r²SCAN gives the scandium selenide Sc2Se3 (R-3) a unit cell volume (hexagonal axes) of 740.0 Å³ and a number of atoms in the cell of 30.
r2SCAN+rVV10 predicts that the cadmium zinc palladium telluride Cd12Zn3PdTe16 (Fmm2) has a unit cell volume of 4202 Å³, a number of formula units Z of 4 and a volume per atom of 32.83 Å³.
r2SCAN+rVV10 gives BaB38N38 (P-1) a unit cell volume (77 atoms) of 893.2 Å³.
PET-OMat-S (machine-learned potential) gives Ti4AuC2Sb (P-6m2) a unit cell volume of 116.6 Å³ and a number of atoms in the cell of 8.
PBE gives double perovskite Ba2ScNbO6 (Fm-3m) a unit cell volume (40 atoms) of 569.5 Å³.
PET-MAD-S 1.6 (machine-learned potential) gives the hafnium gold germanide HfAuGe (I4/mmm) a unit cell volume of 216.4 Å³ and a number of formula units Z of 4.
r²SCAN predicts that In2Ga2AsSb3 (R3m) has a unit cell volume (hexagonal axes) of 731.7 Å³ and a number of formula units Z of 3.
r2SCAN+rVV10 gives Ba4MnTi3(BO3)8 (R-3c) a unit cell volume (hexagonal axes) of 2827 Å³ and a number of atoms in the cell of 240.
LDA gives the scandium yttrium nitride ScYN2 (P4/nmm) a unit cell volume (8 atoms) of 99.65 Å³.
PBEsol gives Lu2Zn17 (R-3m) a unit cell volume (hexagonal axes) of 854.5 Å³, a number of formula units Z of 3 and a volume per atom of 14.99 Å³.
r²SCAN gives the potassium cadmium arsenide KCd6As4 (R-3m) a unit cell volume (hexagonal axes) of 861.0 Å³, a number of atoms in the cell of 33 and a volume per atom of 26.09 Å³.
r²SCAN predicts that AgCu2Br3 (Cmcm) has a unit cell volume of 616.7 Å³ and a number of formula units Z of 4.